Calculations on In2GaN3 (space group Cmc21) with DFT-r2SCAN yield a ρ of 6.74 g/cm³, an E_hull (compound itself excluded from the hull) of 13 meV per atom and an atomization energy per atom of 3.94 eV per atom.

With r²SCAN+rVV10, we obtain for TaO₂(100)/BeTe(110) a minimum distance across the interface d_min of 1.56 Å.

With DFT-r2SCAN, we obtain for TiRh5 (space group Cmmm) a width of the photon-energy range with hyperbolic dispersion of 0.00 eV and an interband ε_2 averaged over 800–2500 nm of 80.

With DFT-r2SCAN, we obtain for intermetallic Ca₄GaSn (space group C2/c) a reflectivity (450 nm) of 48 %, a reflectivity (550 nm) of 53 %, a reflectivity (633 nm) of 49 % and a reflectivity (650 nm) of 50 %.

With DFT (LDA), we obtain for Ag3Co3Se5S (space group Cm) (remark: doubtful: it includes the strain energy of another functional's geometry) a ΔH_f of -0.12 eV per atom.

With r²SCAN+U+rVV10, we obtain for K₂Cu(C₂O₄)₂·4H₂O (space group P2₁/c) a potassium electric field gradient (V_zz) of -1.38 ×10²¹ V/m², a potassium electric field gradient (EFG) asymmetry parameter of 0.48, a magnitude of the K quadrupole coupling constant of 2.01 MHz, a highest pure quadrupole resonance frequency of potassium of 1.04 MHz, a copper electric field gradient (V_zz) of -9.98 ×10²¹ V/m² and a copper electric field gradient (EFG) asymmetry parameter of 0.37.

With DFT-r2SCAN, we obtain for MgO₆TeZr (space group P3̄1c) an E_above_hull of 115 meV per atom, an atomization energy per atom of 5.28 eV per atom, a ρ of 5.22 g/cm³ and a formation energy per atom including spin-orbit coupling of -2.307 eV per atom.

With DFT-r2SCAN, we obtain for scandium zirconium selenide (ScZrSe₃) (space group P6̄c2) a minimum scandium–selenium bond distance d_min of 2.71 Å and a minimum zirconium–selenium bond distance d_min of 2.73 Å.